DFT results

We ran LAK on tetrairon nitride in Pm-3m, no. 221 and found that its magnetic moment is 10.86 μB per formula unit.
When MnLiNaBr<sub>2</sub>Cl<sub>2</sub> in Pm, no. 6 is calculated with PBEsol (remark: another spin order may be lower), the net moment is 5.00 μB/formula unit.
When cubic K2SiH6 in Fm-3m is calculated with r2SCAN, the net moment is 0.00 μB/formula unit.
We ran r2SCAN on BaTlO<sub>3</sub> in Imma, no. 74 and found that its net magnetic moment is 0.00 μB per formula unit.
When Gd<sub>2</sub>SbO<sub>2</sub> in I4/mmm, no. 139 is calculated with r2SCAN (remark: other calculations of this phase find no net moment), the net moment is 14.00 μB/formula unit.
We ran PBEsol on S<sub>2</sub>Se<sub>2</sub>VW in P-6m2 and found that its net magnetic moment per f.u. is 0.65 μB.
When Th2Zn17-type Zn<sub>17</sub>Dy<sub>2</sub> is calculated with r2SCAN (remark: 4f moments left out), the net moment per formula unit is 0.00 μB.
We ran r2SCAN on strontium tellurite in P2<sub>1</sub>/c, no. 14 and found that its magnetic moment is 0.00 μB per formula unit.
We ran PBEsol on RuTaBa<sub>2</sub>O<sub>6</sub> in P4/mmm, no. 123 (remark: another spin order may be lower) and found that its net moment is 0.85 μB/formula unit.
We ran PBEsol on Al<sub>3</sub>CuCo<sub>3</sub>Ru in P4mm, no. 99 (remark: another spin order may be lower) and found that its total magnetic moment is 3.23 μB/formula unit.
When mercury polonide in P6<sub>3</sub>/mmc, no. 194 is calculated with r2SCAN+rVV10, the magnetic moment is 0.00 μB/formula unit.
We ran r2SCAN on manganese monoxide in Pa-3, no. 205 and found that its net magnetic moment is 0.00 μB/formula unit.
When YPbO<sub>2</sub>Cl in I4mm, no. 107 is calculated with r2SCAN, the net magnetic moment is 0.00 μB/formula unit.
We ran r2SCANh on behierite (tantalum borate) and found that its net magnetic moment per f.u. is 0.00 μB.
We ran r2SCAN+rVV10 on Zn<sub>3</sub>CdSe<sub>4</sub> in P-43m, no. 215 and found that its net magnetic moment per f.u. is 0.00 μB.
When Co5Ir7 in Cmmm is calculated with AM05 (remark: another spin order may be lower), the net magnetic moment is 6.39 μB/formula unit.
When AgHg2GaTe4 in Cm is calculated with HSE06+D3, the net moment is 0.00 μB/formula unit.
We ran PBEsol on Gd2CuO4 in I4/mmm (remark: other calculations of this phase find no net moment) and found that its total magnetic moment per formula unit is 13.92 μB.
We ran WC on La3TiO6 in P-62m (remark: another spin order may be lower) and found that its magnetic moment is 0.67 μB/formula unit.
We ran LDA+U+SOC on GdCdAsO in P4/nmm (remark: another spin order may be lower) and found that its net magnetic moment is 6.95 μB/formula unit.
When As<sub>2</sub>O<sub>3</sub>Te<sub>2</sub>Cl<sub>8</sub> in P-3, no. 147 is calculated with r2SCAN+rVV10, the total spin moment is 0.00 μB/formula unit.
When AlNiBaSi<sub>2</sub> in P3m1, no. 156 is calculated with r2SCAN, the total spin moment is 0.00 μB/formula unit.
When Ir<sub>3</sub>Ge<sub>2</sub> in P-3m1, no. 164 is calculated with r2SCAN, the net magnetic moment is 0.00 μB/formula unit.
We ran HSE06 on Al<sub>4</sub>GaFe<sub>7</sub> in P-3m1, no. 164 and found that its magnetic moment per formula unit is 18.45 μB.
When BiSn<sub>2</sub>Al<sub>2</sub>Na<sub>3</sub> in Cmcm, no. 63 is calculated with r2SCAN+rVV10, the magnetic moment per formula unit is 0.00 μB.
We ran r2SCAN on Ga<sub>2</sub>Ir<sub>2</sub>NiGe<sub>2</sub> in P4/mmm, no. 123 and found that its total magnetic moment per formula unit is 0.00 μB.
When Si<sub>35</sub>C<sub>37</sub> in Pm, no. 6 is calculated with HSE06, the net magnetic moment per f.u. is 0.00 μB.
We ran r2SCAN+U on Al7W8MoO32 in Cm and found that its net magnetic moment is 0.00 μB per formula unit.
When AlFe<sub>2</sub>Mo in Fm-3m, no. 225 is calculated with PBEsol (remark: not the ground state), the magnetic moment is 0.77 μB/formula unit.
When IrNi<sub>3</sub> in Pmm2, no. 25 is calculated with r2SCAN, the total magnetic moment is 2.83 μB/formula unit.
We ran r2SCAN on VBaO<sub>3</sub> in P6<sub>3</sub>/mmc, no. 194 and found that its net magnetic moment is 1.0 μB per formula unit.
When PtPd<sub>2</sub>Ti<sub>2</sub> in Cmcm, no. 63 is calculated with r2SCAN+rVV10, the total magnetic moment per formula unit is 0.00 μB.